{"compound": "TiSi2C3", "space_group": "I-4m2", "system": "+1% biaxial strain in the (001) plane", "method": "GGA-PBE", "mh* (harmonic average over directions) [mₑ]": 0.740, "energy relative to the unstrained structure [meV per atom]": 2.121, "average in-plane stress (σxx + σyy)/2 (tensile > 0) [GPa]": 3.214}